Computed values

V$_4$InAlC$_2$ (P$\bar{6}$m2, hexagonal) by PBEsol => volume of the unit cell 98.74 Å³, number of atoms in the cell 8
FrCuF$_3$ (C2/c, monoclinic) by r2SCAN => volume of the unit cell (20 atoms) 379.6 Å³, volume per atom 18.98 Å³
Ba$_2$PdPH (P2$_1$/m, monoclinic) by HSE06 => volume of the unit cell (10 atoms) 255.7 Å³, volume per atom 25.57 Å³
Li$_2$ZnGe$_3$ (P3m1, trigonal) by r2SCAN+rVV10 => volume of the unit cell (Z = 1) 100.9 Å³, volume per atom 16.81 Å³
Cu$_3$Ag$_4$ (I4mm, tetragonal) by r2SCAN => volume of the unit cell (Z = 2) 207.2 Å³
LaZn (Cmcm) by r2SCAN => volume of the unit cell 215.4 Å³, number of formula units Z 4
BaTaO3 (Pm-3m) by AM05 => volume of the unit cell 67.50 Å³, number of atoms in the cell 5
CdZn$_2$Te$_3$ (Imm2, orthorhombic) by r2SCAN+rVV10 => volume of the unit cell 361.4 Å³, number of formula units Z 2, volume per atom 30.12 Å³